Simulation summary

| formula | symmetry | theory | remark | bulk modulus [GPa] | experiment |
|---|---|---|---|---|---|
| LiRh | P-6m2 | DFT (r2SCAN) | - | 118 | - |
| K3In3Bi2 | Cmcm | DFT (r2SCAN) | - | 13 | - |
| Mg<sub>3</sub>Al<sub>2</sub> | P4<sub>1</sub>32 | DFT (r2SCAN) | - | 56 | - |
| La<sub>3</sub>Au<sub>8</sub>Al<sub>3</sub> | C2/m | DFT (r2SCAN) | - | 96 | - |
| Bi<sub>14</sub>WO<sub>24</sub> | I4/m | DFT (r2SCAN) | - | 53 | - |
| K<sub>2</sub>SnSe<sub>3</sub> | P-1 | r2SCAN+rVV10 | - | 17 | - |
| Ba<sub>8</sub>RhAu<sub>4</sub> | R-3m | DFT (r2SCAN) | - | 18 | - |
| KYbS<sub>2</sub> | R-3m | DFT (r2SCAN) | - | 45 | - |
| YNi<sub>4</sub>Zn | F-43m | DFT (r2SCAN) | - | 151 | - |
| CaYPTe | R3m | SevenNet-0 (machine-learned potential) | - | 54 | - |
| YScMg | Cmcm | DFT (r2SCAN) | - | 47 | - |
| Mg4TiRh5 | P4/mmm | DFT (r2SCAN) | - | 141 | - |
| HgGa2Se3S | P1 | r2SCAN+rVV10 | - | 42 | - |
| Sr2Ag3 | Immm | DFT (PBEsol) | - | 45 | - |
| CoSnF<sub>6</sub> | R-3 | DFT (r2SCAN) | - | 26 | - |
| Sc<sub>3</sub>TaMn<sub>8</sub> | P1 | DFT (r2SCAN) | - | 73 | - |
| Ba2ZrF8 | Pnma | DFT (r2SCAN) | - | 56 | - |
| Y4Ag2AuGa | R-3m | DFT (r2SCAN) | - | 78 | - |
| RhSb7Te16F48 | P1 | r2SCAN+rVV10 | - | 20 | - |
| AgTiO<sub>3</sub> | P-1 | DFT (r2SCAN) | - | 113 | - |
| TaMn<sub>3</sub> | P3m1 | DFT (r2SCAN) | - | 107 | - |
| Hf<sub>4</sub>TaZn<sub>3</sub> | P4/mmm | DFT (r2SCAN) | - | 129 | - |
| orthorhombic CsPbBr3 | Pnma | LAK | it relaxed far from the starting structure | 19 | bulk modulus 15.5 GPa |
| Ba2AlGeP | P21/m | DFT (PBEsol) | - | 27 | - |